We ran r2SCAN meta-GGA on a S–Se defect pair (S_As–Se_As) in cubic GaAs (remark: the host may rearrange around S_As–Se_As(0)) and found that its (2+/0) transition level above the valence band is 0.95 eV.

When a dilute Ca solute in Y3NiIr2In3 (P-62m) is calculated with r2SCAN meta-GGA (remark: it replaces Y; with a chemical potential of -1.4 eV for the replaced atom), the ΔH_sol (elemental solute reference) is -0.46 eV.